First-principles data

compound  space group  method  result
AuCrSc2C  P4/mmm, no. 123  r²SCAN  field gradient Vzz (Sc) -7.48 ×10²¹ V/m²; field gradient's asymmetry (Sc) 0.14; quadrupole coupling size (Sc) 39.8 MHz; highest NQR line (Sc) 8.51 MHz; field gradient Vzz (Cr) -15.2 ×10²¹ V/m²; field gradient's asymmetry (Cr) 0.00
CrSc3C3  Cmcm, no. 63  r²SCAN  field gradient Vzz (Cr) -9.49 ×10²¹ V/m²; field gradient's asymmetry (Cr) 0.93; quadrupole coupling size (Cr) 34.4 MHz; highest NQR line (Cr) 19.5 MHz
AlAu11Ba  C2/m, no. 12  r²SCAN  field gradient Vzz (Ba) -2.15 ×10²¹ V/m²; field gradient's asymmetry (Ba) 0.47; quadrupole coupling size (Ba) 12.3 MHz; highest NQR line (Ba) 6.37 MHz; field gradient Vzz (Al) -2.98 ×10²¹ V/m²; field gradient's asymmetry (Al) 0.12
Yb2BeSi2O7  P-421m  r²SCAN  field gradient Vzz (Be) 0.146 ×10²¹ V/m²; field gradient's asymmetry (Be) 0.00; quadrupole coupling size (Be) 0.186 MHz; highest NQR line (Be) 0.093 MHz; field gradient Vzz (Si) 3.53 ×10²¹ V/m²; field gradient's asymmetry (Si) 0.49
Na4ScPa3Se8  R-3m  r²SCAN+rVV10  field gradient Vzz (Sc) -0.44 ×10²¹ V/m²; field gradient's asymmetry (Sc) 0.00; quadrupole coupling size (Sc) 2.32 MHz; highest NQR line (Sc) 0.497 MHz
KAgCoBr4  I-4  r²SCAN+U+rVV10  field gradient Vzz (K) 0.55 ×10²¹ V/m²; field gradient's asymmetry (K) 0.00; quadrupole coupling size (K) 0.799 MHz; highest NQR line (K) 0.399 MHz; field gradient Vzz (Ag) 2.40 ×10²¹ V/m²; field gradient's asymmetry (Ag) 0.00
Cu3K2CsP2  R-3m, no. 166  r²SCAN+rVV10  field gradient Vzz (Cs) -6.76 ×10²¹ V/m²; field gradient's asymmetry (Cs) 0.00; quadrupole coupling size (Cs) 0.561 MHz; highest NQR line (Cs) 0.120 MHz; field gradient Vzz (K) 0.95 ×10²¹ V/m²; field gradient's asymmetry (K) 0.00
InFeAc2O6  C2/m, no. 12  r²SCAN+U  field gradient Vzz (Fe) -0.96 ×10²¹ V/m²; field gradient's asymmetry (Fe) 0.42; field gradient Vzz (In) -1.76 ×10²¹ V/m²; field gradient's asymmetry (In) 0.52; quadrupole coupling size (In) 32.8 MHz; highest NQR line (In) 5.34 MHz